Computed values

Boltzmann equation in the hybrid HSE06 predicts that Zr3Al3N [Fd-3m] has a fractional contribution of the wave-like channel to κ_ph at T = 300 K (BTE, HSE06 force constants) of 3.31 % and an average fractional linewidth Γ/ω at T = 300 K from the HSE06 phonon BTE of 0.50 %.
Boltzmann equation in the hybrid HSE06 gives Sr4SbAsO [I4mm, #107] a fractional contribution of the wave-like channel to κ_ph at T = 300 K (BTE, HSE06 force constants) of 6.58 %, a κ_lat anisotropy (most conductive over least conductive direction) at T = 300 K in HSE06 of 1.48, a HSE06 lattice thermal conductivity along the least conductive direction at 300 K of 1.42 W/(m·K), a mean relative phonon linewidth at 300 K (HSE06) of 3.1 % and an average lattice thermal conductivity at 300 K from the Boltzmann transport equation (HSE06) of 1.88 W/(m·K).